Formula; Symmetry; Case; Functional; Remark; Result
BaAu5; P6/mmm; -; DFT (r2SCAN); -; "superconducting gap Δ 0.28 meV; relative variation of the superconducting energy gap Δ 30 %; superconducting London penetration depth 46 nm; ξ 320 nm; γ (with electron-phonon mass enhancement) 12 mJ/(K² mol of formula units); N(E_F) for both spins 0.50 per eV per atom"
ZrPdCu4 intermetallic; F-43m; -; PET-OMat-S (machine-learned potential); -; lowest optical-branch frequency at the BZ center (negative for an imaginary mode) 99.00 1/cm
hafnium gallium nitride (Hf4GaN2); P63/mmc; (20-23)-oriented surface; DFT (r2SCAN); -; surface energy γ 2.09 J/m²
Sn3Se2S2; C2/m; -; r2SCAN with spin–orbit coupling; The undoped crystal's own electrons and holes change the coefficient by 10 μV/K or more up to 10¹⁸ per cm³ at 600 K and up to 10¹⁹ at 900 K, and the second set's often at heavier doping and lower temperature too. Those values, of which some even have their sign reversed, hang on the gap, and on giving electrons and holes the same relaxation time. r2SCAN usually makes a gap too narrow. HSE06 gives these bands a gap of 0.94 eV; "thermopower S (undoped, T = 300 K) -464 μV K⁻¹; thermopower S (undoped, T = 600 K) -261 μV K⁻¹; thermopower S (undoped, T = 900 K) -206 μV K⁻¹"
Ti5Ta2Al2 intermetallic; C2/m; -; DFT (r2SCAN); -; "Ti–Ti nearest-neighbor distance 2.79 angstrom; shortest Ti–Al bond length 2.81 angstrom; shortest Ta–Al bond length 2.82 angstrom"
Sc2ZrSn intermetallic; P4/mmm; -; DFT (r2SCAN); -; "Zr quadrupolar coupling constant C_Q (absolute value) 23.3 MHz; maximum zirconium nuclear quadrupole resonance (NQR) frequency 6.99 MHz; main component V_zz of the EFG tensor at Sn 0.52 ×10²¹ V/m²; η_Q(Sn) 0.00"
AuS2Cl2; P-1; -; hybrid DFT (HSE06); -; calculated energy band gap 1.48 eV
TlHgAsS3; Cmce; -; PBE0; -; "calculated largest spacing between adjacent energy levels near the Fermi level 3.109 eV; calculated highest occupied to lowest unoccupied eigenvalue gap 3.109 eV"